First-principles data

* C₁₄H₁₅Br₂NO [P1̄, no. 2]: r2SCAN+rVV10 C–H nearest-neighbor distance 1.08 Å, C–O nearest-neighbor distance 1.23 Å, C–N nearest-neighbor distance 1.36 Å, shortest C–C distance 1.38 Å, C–Br nearest-neighbor distance 1.90 Å
* HoRh [Pm-3m], (111) surface, ending in Rh over Ho: DFT (r2SCAN) work function φ 3.88 eV
* NaHF₂(011̄2) deposited on InSe(0001) [P6₃/mmc]: r2SCAN+rVV10 ideal work of separation 0.197 J m-2, closest atomic contact across the interface 3.14 Å, interface dipole (ID) -0.175 eV
* U₃Co₂Si₇ [Cmmm, no. 65]: DFT (r2SCAN) ρ 8.69 g/cm3